First-principles data

| formula | space group | functional | result |
|---|---|---|---|
| Cs2BiH | Cmcm | r²SCAN | volume of the unit cell 818.7 Å³; number of formula units Z 4 |
| Mg28CdZn2GeO32 | I4/mmm | r2SCANh | volume of the unit cell (128 atoms) 1222 Å³ |
| Cd5SSe2Te2 | Imm2 | revPBE | volume of the unit cell (20 atoms) 508.2 Å³ |
| La2BiTe | Cmme | HSE06 | volume of the unit cell (32 atoms) 1122 Å³; volume per atom 35.07 Å³ |
| CaAu2Ag2 | I4/mmm | MS-B86bl | volume of the unit cell (Z = 2) 214.4 Å³ |
| MgAg2SnS4 | P-42m | r²SCAN | volume of the unit cell (Z = 1) 190.4 Å³; volume per atom 23.80 Å³ |
| GaAl3P3As | Pm | r2SCAN+SOC | volume of the unit cell 168.5 Å³; number of formula units Z 1; volume per atom 21.06 Å³ |
| simple cubic arsenic | - | LDA | volume of the unit cell (1 atom) 19.19 Å³ |
| BaSr3Bi2O | Immm | r2SCAN+rVV10 | volume of the unit cell 460.7 Å³; number of atoms in the cell 14 |
| rocksalt potassium iodide | - | r2SCAN+rVV10 | volume of the unit cell 345.4 Å³; number of atoms in the cell 8 |
| Ba2InSbSe5 | Cmc21 | r2SCAN+rVV10 | volume of the unit cell 1077 Å³; number of atoms in the cell 36 |
| ScInN2 | C2 | PBE | volume of the unit cell 295.6 Å³; number of formula units Z 6; volume per atom 12.32 Å³ |